DFT results

Mg4RhSn2 [Cmmm] by r2SCAN → interband ε2 at 3 eV 16, interband ε2 at 5 eV 7.2
CoSnS [Pmn21] by r2SCAN → interband ε2 at 0.5 eV 9.5, interband ε2 at 0.75 eV 11, interband ε2 at 1 eV 12, interband ε2 at 1.25 eV 17, interband ε2 at 1.5 eV 22, interband ε2 at 2 eV 21
ZrRhIrSn [I-4m2] by r2SCAN → interband ε2 at 0.5 eV 43, interband ε2 at 0.75 eV 24, interband ε2 at 1 eV 24, interband ε2 at 1.25 eV 27, interband ε2 at 1.5 eV 25, interband ε2 at 2 eV 21
AgCuPSe4 [I-4] by r2SCAN+rVV10 → interband ε2 at 3 eV 3.3, interband ε2 at 5 eV 6.4